Mn<sub>2</sub>CoRh [Imm2] by DFT (r2SCAN) → mean Bader charge (Mn) 0.55 e, mean Bader charge (Co) -0.17 e, mean Bader charge (Rh) -0.93 e
Al<sub>2</sub>Te<sub>5</sub> [C2/m], at T = 300 K by r2SCAN+rVV10 → lattice thermal conductivity (a) 0.76 W/(m K), lattice thermal conductivity (b) 6.9 W/(m K), lattice thermal conductivity (c) 1.2 W/(m K)
CsMg(BF4)3 [R-3] by G0W0 with the Bethe-Salpeter equation (from r2SCAN) → theoretical optical gap by G0W0 and the Bethe-Salpeter equation 11.91 eV, energy of the lowest direct exciton by G0W0 and the Bethe-Salpeter equation 11.91 eV, theoretical binding energy of the exciton that the optical gap counts 1.76 eV
BaCu2P2 [I4/mmm] by DFT (r2SCAN) → field gradient Vzz (Ba) 1.63 ×10²¹ V/m², field gradient's asymmetry (Ba) 0.00, quadrupole coupling size (Ba) 9.32 MHz, highest NQR line (Ba) 4.66 MHz, field gradient Vzz (Cu) 0.62 ×10²¹ V/m², field gradient's asymmetry (Cu) 0.00
RbF2 [I4/mmm], Sr substituting for Rb, 1 in 8 by DFT (r2SCAN) → lattice constant a 3.812 Å, lattice constant c 7.478 Å, mean distance from the doped site to its 10 nearest neighbours 2.586 Å, change in volume per atom -3.139 %
a-ZnO-Al<sub>2</sub>O<sub>3</sub> (molar ratio 83.7:16.3) by r2SCAN+rVV10 (remark: a learned potential made the glass) → density 4.71 g/cm³
Rb<sub>4</sub>CaBr<sub>6</sub> [R-3c] by r2SCAN+rVV10 and r2SCAN → strongest Raman line 132 cm-1, strongest Raman line percent of area 44, strongest Raman line efficiency 19 ×10⁻⁹ per cm per sr, total Raman efficiency 44 ×10⁻⁹ per cm per sr, mean electronic permittivity 2.65
10H-SiC [P3m1], +1% uniaxial strain along [0001] by DFT (r2SCAN) → lowest optical phonon at the zone centre (negative if imaginary) 93.41 cm⁻¹, mean electronic relative permittivity 6.639, long-wavelength refractive index (mean over directions) 2.577, birefringence (extraordinary less ordinary index) 0.059; vs experiment: unstrained SiC (3C, F-43m): electronic permittivity = 6.52 (index squared extrapolated to zero photon energy, refractive index extrapolation); unstrained SiC (phase not stated): refractive index = 2.65 (visible), size of the birefringence = 0.043 (visible)
Cu<sub>2</sub>VS<sub>4</sub> [P-42m] by rev-vdW-DF2 → volume 20.7 Å³ per atom
Ti<sub>6</sub>Mn<sub>5</sub>Rh [Immm] by r2SCAN + SOC → orbital moments (spins along b, Rh) 0.011 μB
CuAl(SO<sub>4</sub>)<sub>2</sub> [C2/m], free carriers (electrons) by HSE06 + SOC → highest power factor over relaxation time (300 K) 3.2 ×10¹⁰ W/(m K² s), highest power factor over relaxation time (600 K) 8.9 ×10¹⁰ W/(m K² s), highest power factor over relaxation time (900 K) 16 ×10¹⁰ W/(m K² s)
Y<sub>2</sub>Ni<sub>6</sub>B [R-3m] by DFT (r2SCAN) → absorption of a small sphere in water (400 to 700 nm) 14 μm²/μm³, absorption of a small sphere in water (700 to 1350 nm) 4.4 μm²/μm³
Fr<sub>3</sub>Ag<sub>2</sub>F<sub>9</sub> [P-3m1] by DFT (r2SCAN) → sizes of spin moments (with spin-orbit coupling, Ag) 0.75 μB
chalcopyrite zinc germanium diphosphide by revPBE+D3 → elastic constant C33 131 GPa, elastic constant C44 67.4 GPa, elastic constant C66 66.5 GPa
SrAu2Al2 [P4/nmm] by DFT (r2SCAN) → volume 21.2 Å³ per atom
BaAgGaSn2 [I-4m2] by DFT (r2SCAN) → plasma frequency 3.22 eV, rms Fermi velocity 6.49 ×10⁵ m/s, resistivity times mean free path 32.7 ×10⁻¹⁶ Ω m², lowest plasma frequency 2.74 eV, highest plasma frequency 3.44 eV, resistivity times mean free path along best axis 29.2 ×10⁻¹⁶ Ω m²